Computed values

- Sr2EuSbO6 [P2_1/c, monoclinic]: r2SCAN meta-GGA electron effective mass along [010] 7.5 m0, electron effective mass in a direction tilted 7 degrees from the a axis 27 m0, m_e* (7° from c*) 38 m0